Computed values

r²SCAN run on Co3SiH (space group Pm-3m, no. 221) finished: heat of formation = -0.12 eV atom⁻¹
r²SCAN run on Ru15InB24 (space group P3m1, no. 156) finished: V/N = 9.6 Å³ per atom
r2SCAN+SOC run on ZnGa2Te2Se2 (space group P1, no. 1) finished: VB spin splitting = 6 meV, valence-band spin-splitting coefficient α = 0.23 eV Å, conduction-band spin splitting Δc = 0.00 meV, CB spin-splitting coefficient α = 0.28 eV Å
r²SCAN run on ordered W0.5Mo0.5Se2 (space group P-6m2, no. 187) finished: n (E ⊥ c) = 3.897, refractive index for light polarized along the c axis = 2.560
r2SCAN+SOC run on ThGeSe (space group I4/mmm, no. 139) (remark: The undoped crystal's own electrons and holes change the coefficient by 10 μV/K or more up to 10²¹ per cm³ at 300 K, up to 10²¹ at 600 K and up to 10²¹ at 900 K, and the second set's often at heavier doping and lower temperature too. Those values hang on the overlap, and on giving electrons and holes the same relaxation time. r2SCAN can close a real gap) finished: intrinsic Saa(300 K) = 47 uV/K, intrinsic Saa(600 K) = 57 uV/K, intrinsic Saa(900 K) = 44 uV/K, thermoelectric power of the undoped crystal parallel to the c axis at 300 K = 4 uV/K, thermoelectric power of the undoped crystal parallel to the c axis at 600 K = 4 uV/K
r2SCAN shifted to the HSE06 gap run on dissakisite-(La) (CaLaMgAl2Si3O12(OH)) finished: 589 nm index of refraction with vibration direction approximately normal to (100) = 1.69, nb(589 nm) = 1.69, RI at 589 nm (6° from the c axis) = 1.71
r²SCAN run on Ag5Sn4 (space group I4/mmm, no. 139) (remark: doubtful: it includes the strain energy of another functional's geometry) finished: heat of formation = 0.16 eV atom⁻¹
r²SCAN run on SrAuF6 (space group P-1) finished: G = 24.3 GPa, Young's modulus of elasticity = 62.2 GPa, Poisson's coefficient ν = 0.28, density = 6.24 g/cm^3, K = 43.5 GPa, universal anisotropy index A^U = 1.9
a learned potential, harmonic, on a structure that the potential relaxed and DFT didn't run on CdGe2TeI4 (space group P-3m1, no. 164) finished: frequency of the softest zone-centre optic mode with a machine-learning interatomic potential (negative when imaginary) = -43 cm^-1, ω_max(Γ) (MLIP, no LO-TO splitting) = 182 cm^-1, lowest phonon frequency at cell-doubling wavevectors from a machine-learning potential (negative if imaginary) = -43 cm^-1, most negative phonon frequency (MLIP, 0 if no imaginary modes) = -43 cm^-1, phonon ω_max (MLIP) = 182 cm^-1
r2SCAN+rVV10 run on (10-2) Bi3TeSe6 surface (space group P21/m, no. 11) finished: specific surface energy = 0.24 J/m^2
r2SCAN+rVV10 run on ReHCl6 (space group P-1, no. 2) finished: V/N = 22.4 Å³ per atom
r²SCAN run on Gd16Ir4In4O (space group F-43m) finished: B0 = 69 GPa